ordered CaMgSn0.5Ge0.5 (space group Imma) by r2SCAN -> maximum zone-centre vibrational frequency of the computational cell 292.6 cm^-1, CaMgSn–CaMgGe mixing energy (P4/nmm endmembers as reference) 14.58 meV per atom
wurtzite CdS, +0.5% uniaxial strain along [1-100] by PBEsol+D3(BJ) -> calculated Eg (direct) 0.956 eV; vs experimental value: unstrained CdS (P63mc): band gap 2.53 eV (298 K)
ordered Cd0.75Zn0.25O (space group P-43m) by r2SCAN (remark: without LO-TO splitting) -> highest-frequency Γ mode without LO–TO splitting 507 cm^-1
Au8Ba2Bi3P (space group Pm) by PBEsol -> mean bond length between the P site and its 10 nearest neighbours 3.001 Å
Al2B4As3PSb2 (space group Cm), +3% uniaxial strain along [010] by HSE06 -> calculated Eg (direct) 0.986 eV, reciprocal of the direction-averaged inverse hole effective mass 0.261 m_0, strain energy Es 8.941 meV per atom, axial stress under uniaxial loading (tensile positive) 5.257 GPa
Zn6SeSTe4 (space group I222), -0.8% biaxial strain in the (010) plane by r2SCAN -> min. optical phonon freq. at Γ (imag. as negative) 51.25 cm^-1
Sr3Rh2Ge7 (space group Cmmm) by r2SCAN -> ħω_p (intraband, unscreened) 3.97 eV, smallest eigenvalue of the unscreened plasma frequency tensor 2.13 eV, energy of the lowest-lying plasmon 13.66 eV, negative of the ratio of the real to the imaginary part of the permittivity at 633 nm 0.45, solar absorptance αs (opaque) 38 %, visible light transmittance of a 10 nm film 32 %
Ba2Pt3AgBi4 (space group P-4m2) by r2SCAN+rVV10 -> heat of formation -0.64 eV atom⁻¹